DFT results

GGA-PBEsol predicts that Al₃As₂Se [P-3m1] has a cell volume (6 atoms) of 111.3 Å³.

r²SCAN predicts that LaMg2Ge2 [P-3m1] has a cell volume of 125.7 Å³ and a number of atoms in the cell of 5.

HSE predicts that KCuO [Cmcm] has a cell volume (Z = 4) of 264.1 Å³ and a volume per atom of 22.01 Å³.

r²SCAN predicts that CdSbO₂I [P2₁/m] has a cell volume (10 atoms) of 210.6 Å³.

r²SCAN predicts that TbNiSi2 [Cmcm] has a cell volume (Z = 4) of 258.7 Å³ and a volume per atom of 16.17 Å³.

HSEsol gives Rb₄Ge(P₂Se₆)₂ [Pca2₁] a cell volume (Z = 4) of 2569 Å³.

r2SCAN+rVV10 predicts that KAgF2 [Fd-3m] has a cell volume (Z = 16) of 1038 Å³ and a volume per atom of 16.22 Å³.

BEEF-vdW gives WVSi₂ [P-6m2] a cell volume of 56.66 Å³, a number of formula units Z of 1 and a volume per atom of 14.17 Å³.

r²SCAN predicts that Si₄C₄O [P-3m1] has a cell volume of 91.62 Å³, a number of atoms in the cell of 9 and a volume per atom of 10.18 Å³.

r²SCAN gives MnNi₂Be [Fm-3m] a cell volume (Z = 4) of 169.8 Å³.

GGA-PBEsol predicts that Ca₂Pd₃Sb [R-3m] has a cell volume (hexagonal axes, Z = 3) of 354.3 Å³.

r²SCAN gives Ti2MoAl5 [P4/mmm] a cell volume (Z = 1) of 123.9 Å³.

r²SCAN predicts that Sc₃Zr₁₃ [Amm2] has a cell volume (32 atoms) of 751.0 Å³.

GGA-PBEsol gives ZrMnPt₂ [I4/mmm] a cell volume of 125.8 Å³ and a number of formula units Z of 2.

r²SCAN predicts that CoNi₅PdSb [I2₁2₁2₁] has a cell volume (32 atoms) of 393.6 Å³.

PBE+U predicts that Ba₃Fe₂O₆ [I4/mmm] has a cell volume of 351.8 Å³, a number of atoms in the cell of 22 and a volume per atom of 15.99 Å³.

PET-MAD-S 1.6 (machine-learned potential) predicts that InGaB₂As₄ [Amm2] has a cell volume of 306.4 Å³, a number of formula units Z of 2 and a volume per atom of 19.15 Å³.

r2SCAN+rVV10 predicts that La₃AsTe₃ [R3c] has a cell volume (hexagonal axes) of 1298 Å³ and a number of formula units Z of 6.

r2SCAN+D3(BJ)-ATM predicts that Sc₂CuGa₃ [P3m1] has a cell volume (6 atoms) of 101.7 Å³ and a volume per atom of 16.95 Å³.

GGA-PBEsol predicts that Ba2SrRuO6 [I4/m] has a cell volume of 303.9 Å³, a number of formula units Z of 2 and a volume per atom of 15.20 Å³.

r²SCAN gives VNiRuAl [F-43m] a cell volume (16 atoms) of 204.2 Å³.

r2SCAN+rVV10 gives germanium arsenide (GeAs) [I4mm] a cell volume of 80.83 Å³, a number of atoms in the cell of 4 and a volume per atom of 20.21 Å³.

GGA-PBE predicts that silicon carbide (SiC) [R3m] has a cell volume (hexagonal axes, 60 atoms) of 637.2 Å³.

r2SCAN+rVV10 gives BaLaO [P4/nmm] a cell volume of 230.5 Å³ and a number of formula units Z of 2.

SevenNet-l3i5 (machine-learned potential) gives MnCo2InGa2 [I4/mmm] a cell volume (24 atoms) of 335.0 Å³.

GGA-PBEsol gives Sn₂SbTe₄ [Fdd2] a cell volume of 1865 Å³ and a number of atoms in the cell of 56.

TM gives CsHg₂GaSe₄ [I222] a cell volume (Z = 2) of 500.4 Å³.

r²SCAN predicts that BiSbGa₂O₆ [Cm] has a cell volume (20 atoms) of 261.6 Å³ and a volume per atom of 13.08 Å³.

r²SCAN predicts that HfMo₈ [I4/mmm] has a cell volume of 290.4 Å³ and a number of atoms in the cell of 18.

r2SCAN+rVV10 gives wakefieldite (yttrium orthovanadate) a cell volume of 316.6 Å³, a number of atoms in the cell of 24 and a volume per atom of 13.19 Å³.

PET-OMat-S (machine-learned potential) predicts that Zr₈Ir₅RhMn₂ [Cm] has a cell volume of 592.3 Å³ and a number of formula units Z of 2.

r2SCAN+rVV10 gives ordered In₀.₅Al₀.₅Se [Cm] a cell volume of 424.0 Å³ and a number of atoms in the cell of 16.